DFT results

| Formula | Space group | Functional | Remark | Total magnetic moment [μB per formula unit] |
|---|---|---|---|---|
| NbAu₄ | #139 | r2SCAN | - | 0.00 |
| MgAl₂Se₄ | #166 | HSE06+D3 | - | 0.00 |
| PN₅S₃F₂ | #160 | r²SCAN+rVV10 | - | 0.00 |
| CaFeO₂ | #12 | MS-B86bl | other calculations of this phase find no net moment | 3.36 |
| GaMo₃N₅ | #63 | r2SCAN | the magnetic order is undecided | 0.00 |
| CuInAlTe₄ | #20 | r²SCAN+rVV10 | - | 0.00 |
| CaO | P63/mmc | r2SCAN | - | 0.00 |
| LiNi₆Si₄ | #166 | PBE | - | 0.00 |
| PtWSe₄ | #149 | rev-vdW-DF2 | - | 0.00 |
| MnCoPt₄Al₂ | #166 | LDA | another spin order may be lower | 5.60 |
| RbMnSb | #129 | PBE0 | - | 0.00 |
| Mn₂FeAl₅ | #38 | AM05 | another spin order may be lower | 5.90 |
| Ag₃InSe₂I₂ | #115 | r²SCAN+rVV10 | - | 0.00 |
| Ca₂FeTaO₆ | #123 | HSE03 | another spin order may be lower | 5.0 |
| Ti₂GaN | #194 | PBE | - | 0.00 |
| tin(IV) oxide (SnO₂) | #87 | r2SCAN | - | 0.00 |